| Crystal | Symmetry | Case | Method | Acceptor-related photoluminescence bandwidth (room temperature) [eV] |
|---|---|---|---|---|
| RbZn2GaS4 | C2/c, #15 | P replacing S | r2SCAN | 0.38 |